compound	space group	functional	remark	formation energy from the elements [eV per atom]	observed
cementite (Fe3C)	-	r²SCAN	-	0.16	formation enthalpy 25.02 kJ/mol (298 K)
tetragonal Cd3P2	-	r²SCAN	-	-0.15	formation enthalpy -100.9 kJ/mol (298 K)
RuNi2Na2O6	C2/m	r2SCAN+U	-	-1.39	-
ordered Hf0.5Zr0.5NiAuAl	P3m1	MS-PBEl	-	-0.69	-
In5PdCa	P4/mmm	GGA-PBEsol	-	-0.41	-
AlGa2PtLa	Imm2	HSE	doubtful: it includes the strain energy of another functional's geometry	-0.99	-
VCa6SO7	F-43m	MS-PBEl	doubtful: it includes the strain energy of another functional's geometry	-2.54	-
Sr2SiS4	P21/m	SevenNet-l3i5 (machine-learned potential)	-	-1.58	-